Calculated properties

compound; symmetry; functional; result
CaIrGaAl3; Pmma; DFT (r2SCAN); "iridium 5d occupation number per atom 8.2; barycentre of the filled part of the Ir 5d band referenced to the Fermi energy -3.40 eV; gallium 4s occupation number per atom 1.1; barycentre of the filled part of the Ga 4s band referenced to the Fermi energy -6.39 eV; gallium 4p occupation number per atom 2.4; barycentre of the filled part of the Ga 4p band referenced to the Fermi energy -3.33 eV"
Ac2AuO2; I4/mmm, tetragonal; DFT (r2SCAN); "oxygen 2p occupation number per atom 4.6; barycentre of the filled part of the O 2p band referenced to the Fermi energy -4.63 eV"
La2YRh; Cmcm, orthorhombic; DFT (r2SCAN); "lanthanum 5d occupation number per atom 2.3; barycentre of the filled part of the La 5d band referenced to the Fermi energy -1.46 eV; lanthanum 4f occupation number per atom 0.1; barycentre of the filled part of the La 4f band referenced to the Fermi energy -1.56 eV; yttrium 4d occupation number per atom 1.7; barycentre of the filled part of the Y 4d band referenced to the Fermi energy -1.27 eV"
Pb2(AsF6)(HF2)F2; P-1, triclinic; r2SCAN+rVV10; "arsenic 4p occupation number per atom 0.9; mean energy of the filled arsenic 4p states measured from the valence band edge -6.36 eV; hydrogen 1s occupation number per atom 0.3; mean energy of the filled hydrogen 1s states measured from the valence band edge -6.45 eV; fluorine 2p occupation number per atom 5.6; mean energy of the filled fluorine 2p states measured from the valence band edge -3.09 eV"
La4CuIn12; Im-3m, cubic; DFT (r2SCAN); "indium 5s occupation number per atom 1.1; barycentre of the filled part of the In 5s band referenced to the Fermi energy -5.40 eV; indium 5p occupation number per atom 1.9; barycentre of the filled part of the In 5p band referenced to the Fermi energy -2.75 eV"
TiNiAs; P-62m, hexagonal; DFT (r2SCAN); "titanium 3d occupation number per atom 3.1; barycentre of the filled part of the Ti 3d band referenced to the Fermi energy -2.38 eV; nickel 3d occupation number per atom 8.9; barycentre of the filled part of the Ni 3d band referenced to the Fermi energy -2.45 eV; arsenic 4s occupation number per atom 1.5; barycentre of the filled part of the As 4s band referenced to the Fermi energy -12.86 eV"
Rb2PuHCl6; P-1; r2SCAN+U; "rubidium 4p occupation number per atom 6.0; mean energy of the filled rubidium 4p states measured from the valence band edge -9.93 eV; plutonium 6d occupation number per atom 1.7; plutonium 5f occupation number per atom 5.3; mean energy of the filled plutonium 5f states measured from the valence band edge -0.61 eV; hydrogen 1s occupation number per atom 0.5"
LaNbMnGe2; I-4m2; DFT (r2SCAN); "manganese 3d occupation number per atom 5.5; barycentre of the filled part of the Mn 3d band referenced to the Fermi energy -2.70 eV; germanium 4s occupation number per atom 1.3; barycentre of the filled part of the Ge 4s band referenced to the Fermi energy -8.78 eV; germanium 4p occupation number per atom 3.0; barycentre of the filled part of the Ge 4p band referenced to the Fermi energy -2.68 eV"
Ca2HfTaN4; P2/m; DFT (r2SCAN); "hafnium 5d occupation number per atom 2.1; barycentre of the filled part of the Hf 5d band referenced to the Fermi energy -4.82 eV; tantalum 5d occupation number per atom 2.9; barycentre of the filled part of the Ta 5d band referenced to the Fermi energy -4.92 eV; nitrogen 2p occupation number per atom 4.4; barycentre of the filled part of the N 2p band referenced to the Fermi energy -4.43 eV"
SrLa2YCo; P4/mmm; DFT (r2SCAN); "lanthanum 5d occupation number per atom 2.5; barycentre of the filled part of the La 5d band referenced to the Fermi energy -1.43 eV; lanthanum 4f occupation number per atom 0.2; barycentre of the filled part of the La 4f band referenced to the Fermi energy -1.15 eV; yttrium 4d occupation number per atom 1.8; barycentre of the filled part of the Y 4d band referenced to the Fermi energy -1.19 eV"
ScAgAu2Zn2; P-3m1; DFT (r2SCAN); "zinc 3d occupation number per atom 10; barycentre of the filled part of the Zn 3d band referenced to the Fermi energy -7.59 eV"
C18H8BrCl2F3N4; P-1, triclinic; r2SCAN+rVV10; "bromine 4p occupation number per atom 5.0; mean energy of the filled bromine 4p states measured from the valence band edge -2.34 eV; chlorine 3p occupation number per atom 5.0; mean energy of the filled chlorine 3p states measured from the valence band edge -3.40 eV; fluorine 2p occupation number per atom 5.2; mean energy of the filled fluorine 2p states measured from the valence band edge -6.10 eV"
Sr5Zn; P4/mmm; DFT (r2SCAN); "zinc 3d occupation number per atom 10; barycentre of the filled part of the Zn 3d band referenced to the Fermi energy -7.11 eV"
RbLiPuBr5; C2/c; r2SCAN+U; "rubidium 4p occupation number per atom 6.0; mean energy of the filled rubidium 4p states measured from the valence band edge -9.89 eV; plutonium 6d occupation number per atom 1.8; plutonium 5f occupation number per atom 5.2; mean energy of the filled plutonium 5f states measured from the valence band edge -0.59 eV; bromine 4p occupation number per atom 5.5"
SnSbSe3; R3m, rhombohedral; r2SCAN+rVV10; "tin 5s occupation number per atom 1.6; barycentre of the filled part of the Sn 5s band referenced to the Fermi energy -6.57 eV; tin 5p occupation number per atom 1.9; antimony 5s occupation number per atom 1.9; barycentre of the filled part of the Sb 5s band referenced to the Fermi energy -8.80 eV; antimony 5p occupation number per atom 2.5"
HfTiIrCu; F-43m, cubic; DFT (r2SCAN); "hafnium 5d occupation number per atom 3.1; barycentre of the filled part of the Hf 5d band referenced to the Fermi energy -3.13 eV; titanium 3d occupation number per atom 2.8; barycentre of the filled part of the Ti 3d band referenced to the Fermi energy -2.24 eV; iridium 5d occupation number per atom 7.9; barycentre of the filled part of the Ir 5d band referenced to the Fermi energy -3.73 eV"